Formula & Symmetry & Theory & Remark & Result \\
\hline
AgAu2 & Immm & LDA & - & cell volume 99.51 Å³; number of atoms in the cell 6 \\
PbZrCa2O6 & R3, No. 146 & SevenNet-0 (machine-learned potential) & - & cell volume V (hexagonal axes, 30 atoms) 425.1 Å³ \\
HfTiTe4 & P-3m1 & rev-vdW-DF2 & - & unit-cell volume (6 atoms) 169.2 Å³ \\
Hf4InGeC2 & P-6m2 & r2SCAN & - & unit cell volume (Z = 1) 133.8 Å³ \\
Ti2ZrHfO8 & Pm, No. 6 & PBEsol & - & conventional cell volume (12 atoms) 127.4 Å³ \\
AlFe2Ru3O9 & Cmmm, No. 65 & PET-OMat-S (machine-learned potential) & not the ground state & unit cell volume (30 atoms) 345.5 Å³; volume per atom 11.52 Å³ \\
InBaF5 & P2_12_12_1, No. 19 & r2SCAN & - & conventional cell volume (28 atoms) 398.4 Å³ \\
NiRh2O4 (nickel rhodite) & I4_1md, No. 109 & r2SCAN+U & - & unit-cell volume (Z = 4) 308.3 Å³ \\
InSc3S6 & I4_1/amd, No. 141 & HSE06 & - & cell volume (80 atoms) 1840 Å³ \\
AgPt2BiO4 & I4/mmm & PBEsol & - & cell volume V 218.5 Å³; number of formula units Z 2; volume per atom 13.66 Å³ \\
Al2Ga2Yb & I4/mmm, No. 139 & r2SCAN & - & unit cell volume (10 atoms) 190.0 Å³; volume per atom 19.00 Å³ \\
SrGeCl6 & Fm-3m, No. 225 & SevenNet-0 (machine-learned potential) & - & cell volume V (Z = 4) 1147 Å³ \\
ZnRu3Ta8 & P4/mmm, No. 123 & BEEF-vdW & - & unit-cell volume (Z = 1) 202.3 Å³ \\
Zn3Mg3Se4Te2 & P3m1, No. 156 & r2SCAN & - & unit cell volume 318.0 Å³; number of formula units Z 1; volume per atom 26.50 Å³ \\
Hf2Zr2S5Se3 & Pm & rev-vdW-DF2 & - & unit cell volume 279.6 Å³; number of atoms in the cell 12; volume per atom 23.30 Å³ \\
AlNaCs2Br6 & Fm-3m, No. 225 & HSE06 & - & cell volume (Z = 4) 1323 Å³; volume per atom 33.07 Å³ \\